DFT results

Formula, Symmetry, Functional, Result
monoclinic Ta3Al3C5, Cm, MACE-MPA-0 (machine-learned potential), conventional cell volume 252.4 Å³; number of atoms in the cell 22
tetragonal GeSb2Se2Te2, I-4m2, r²SCAN, unit cell volume (14 atoms) 398.5 Å³
monoclinic PdNi3Si4, Pm, GGA-PBE, cell volume (Z = 1) 104.1 Å³
ZrGa3, I4/mmm, r²SCAN, cell volume V 137.5 Å³; number of atoms in the cell 8; volume per atom 17.19 Å³
monoclinic CsAgS3, C2/c, r²SCAN+D3(BJ), unit cell volume (20 atoms) 547.0 Å³; volume per atom 27.35 Å³
CaLaScO4, I4mm, GGA-PBE, volume of the unit cell 200.3 Å³; number of atoms in the cell 14
ZrWC2, R-3m, r²SCAN, unit cell volume (hexagonal axes) 137.9 Å³; number of atoms in the cell 12
2H-Si, -, rSCAN, volume of the conventional unit cell 80.52 Å³; number of atoms in the cell 4
SnGe5, P3m1, GGA-PBE, unit-cell volume (6 atoms) 155.6 Å³
wurtzite BeTe, P63mc, GGA-PBEsol, unit cell volume 88.34 Å³; number of atoms in the cell 4
V7MnFe16Ga4Al4, I4/mmm, r²SCAN, volume of the unit cell (64 atoms) 724.5 Å³; volume per atom 11.32 Å³
B20 CoSi, P213, GGA-PBEsol, unit cell volume 84.52 Å³; number of formula units Z 4